RhZn2Al intermetallic (I-4m2, no. 119) by hybrid DFT (HSE06) → elastic constant C13 92.50 GPa, elastic constant C33 236.8 GPa, elastic constant C44 84.00 GPa, Poisson's ratio (Hill average) 0.312
AlPSiS (P3m1, no. 156) by rVV10 → elastic constant C13 13.03 GPa, elastic constant C33 34.23 GPa, elastic constant C44 7.60 GPa, Poisson's ratio (Hill average) 0.259
KSrSb (potassium strontium antimonide) (P6_3/mmc, no. 194) by DFT (r2SCAN) → elastic constant C13 13.61 GPa, elastic constant C33 41.55 GPa, elastic constant C44 21.84 GPa, Poisson's ratio (Hill average) 0.231, longitudinal speed of sound in a polycrystal 3.612 km/s, transverse speed of sound in a polycrystal 2.137 km/s
ZrHf2Ru (P4mm) by DFT-PBEsol → elastic constant C13 93.59 GPa, elastic constant C33 191.4 GPa, elastic constant C44 69.73 GPa, Drude plasma energy (mean over directions) 4.675 eV, Drude plasma energy (in the basal plane) 4.997 eV, Drude plasma energy (along c) 3.954 eV
Hf2Cu3Ga (R-3m) by DFT-PBEsol → elastic constant C13 98.45 GPa, elastic constant C33 243.8 GPa, elastic constant C44 63.58 GPa, largest spin moment on one atom 0.444 μB, Poisson's ratio (Hill average) 0.298, longitudinal speed of sound in a polycrystal 4.533 km/s
Mg4GeS5 (I4, no. 79) by DFT (r2SCAN) → elastic constant C13 33.92 GPa, elastic constant C33 139.0 GPa, elastic constant C44 47.62 GPa, Poisson's ratio (Hill average) 0.215, longitudinal speed of sound in a polycrystal 6.840 km/s, transverse speed of sound in a polycrystal 4.121 km/s
LaSH (P6_3/mmc, no. 194) by DFT-PBEsol → elastic constant C13 51.11 GPa, elastic constant C33 130.5 GPa, elastic constant C44 58.47 GPa, Poisson's ratio (Hill average) 0.229, longitudinal speed of sound in a polycrystal 5.449 km/s, transverse speed of sound in a polycrystal 3.229 km/s
NbCu2 intermetallic (P6/mmm, no. 191) by DFT-PBEsol → elastic constant C13 99.17 GPa, elastic constant C33 371.5 GPa, elastic constant C44 63.80 GPa, Poisson's ratio (Hill average) 0.290, longitudinal speed of sound in a polycrystal 5.784 km/s, transverse speed of sound in a polycrystal 3.146 km/s
Fr4CdP2 (francium cadmium phosphide) (R-3m, no. 166) by DFT (r2SCAN) → elastic constant C13 6.93 GPa, elastic constant C33 29.02 GPa, elastic constant C44 4.05 GPa, Poisson's ratio (Hill average) 0.317, longitudinal speed of sound in a polycrystal 1.976 km/s, transverse speed of sound in a polycrystal 1.023 km/s
In2GaAl2P5 (indium gallium aluminum phosphide) (I-4m2, no. 119) by DFT-PBEsol → elastic constant C13 59.77 GPa, elastic constant C33 112.8 GPa, elastic constant C44 52.61 GPa, Poisson's ratio (Hill average) 0.278, Vickers hardness (empirical estimate) 6.113 GPa, longitudinal speed of sound in a polycrystal 5.893 km/s
YScZnAg intermetallic (P4mm, no. 99) by DFT-PBEsol → elastic constant C13 65.02 GPa, elastic constant C33 107.8 GPa, elastic constant C44 42.56 GPa, Drude plasma energy (mean over directions) 3.121 eV, Drude plasma energy (in the basal plane) 3.496 eV, Drude plasma energy (along c) 2.186 eV
Zn4Se3Te (R3m, no. 160) by DFT (LDA) → elastic constant C13 39.49 GPa, elastic constant C33 121.0 GPa, elastic constant C44 25.68 GPa, Poisson's ratio (Hill average) 0.305, longitudinal speed of sound in a polycrystal 4.341 km/s, transverse speed of sound in a polycrystal 2.299 km/s
NaRhS2 (sodium rhodium sulfide) (P-3m1, no. 164) by DFT-PBEsol → elastic constant C13 41.43 GPa, elastic constant C33 96.57 GPa, elastic constant C44 28.19 GPa, Poisson's ratio (Hill average) 0.283, longitudinal speed of sound in a polycrystal 5.232 km/s, transverse speed of sound in a polycrystal 2.876 km/s
HfZrCu2 intermetallic (P4mm, no. 99) by hybrid DFT (HSE06) → elastic constant C13 99.02 GPa, elastic constant C33 180.1 GPa, elastic constant C44 65.20 GPa, Poisson's ratio (Hill average) 0.296, longitudinal speed of sound in a polycrystal 4.555 km/s, transverse speed of sound in a polycrystal 2.452 km/s
Rb3YI6 (rubidium yttrium iodide) (R-3, no. 148) by DFT-PBEsol → elastic constant C13 6.74 GPa, elastic constant C33 9.97 GPa, elastic constant C44 3.39 GPa, Poisson's ratio (Hill average) 0.357, longitudinal speed of sound in a polycrystal 1.899 km/s, transverse speed of sound in a polycrystal 0.896 km/s
CaMg5P4 (P-3m1) by vdW-DF3-opt2 → elastic constant C13 30.17 GPa, elastic constant C33 102.1 GPa, elastic constant C44 37.13 GPa, Poisson's ratio (Hill average) 0.259, longitudinal speed of sound in a polycrystal 6.796 km/s, transverse speed of sound in a polycrystal 3.874 km/s
CsLuTe2 (cesium lutetium telluride) (R-3m, no. 166) by DFT-PBEsol → elastic constant C13 19.77 GPa, elastic constant C33 60.36 GPa, elastic constant C44 21.25 GPa, Poisson's ratio (Hill average) 0.250, longitudinal speed of sound in a polycrystal 2.932 km/s, transverse speed of sound in a polycrystal 1.692 km/s
FePt4Zn intermetallic (P4/mmm, no. 123) by DFT (r2SCAN) → elastic constant C13 190.8 GPa, elastic constant C33 290.3 GPa, elastic constant C44 88.39 GPa, largest spin moment on one atom 3.377 μB, orbital moment of the most magnetic element 0.045 μB, Poisson's ratio (Hill average) 0.352
V2CuGa (P4/mmm) by HISS → elastic constant C13 159.8 GPa, elastic constant C33 242.0 GPa, elastic constant C44 115.5 GPa, Poisson's ratio (Hill average) 0.342
Ca2SrO3 (calcium strontium oxide) (P-3m1, no. 164) by DFT (LDA) → elastic constant C13 73.37 GPa, elastic constant C33 217.0 GPa, elastic constant C44 84.15 GPa, Poisson's ratio (Hill average) 0.236, longitudinal speed of sound in a polycrystal 7.232 km/s, transverse speed of sound in a polycrystal 4.252 km/s
TiRuAuSn intermetallic (I-4m2, no. 119) by DFT-PBEsol → elastic constant C13 148.8 GPa, elastic constant C33 263.8 GPa, elastic constant C44 39.45 GPa, Drude plasma energy (mean over directions) 3.381 eV, Drude plasma energy (in the basal plane) 3.548 eV, Drude plasma energy (along c) 3.020 eV
Zn2SCl2 (P-3m1, no. 164) by optB88-vdW → elastic constant C13 17.26 GPa, elastic constant C33 53.32 GPa, elastic constant C44 8.37 GPa, Poisson's ratio (Hill average) 0.307
CdMg4S2Se3 (R3m, no. 160) by DFT-PBEsol → elastic constant C13 35.76 GPa, elastic constant C33 84.00 GPa, elastic constant C44 13.70 GPa, Poisson's ratio (Hill average) 0.360, longitudinal speed of sound in a polycrystal 4.657 km/s, transverse speed of sound in a polycrystal 2.180 km/s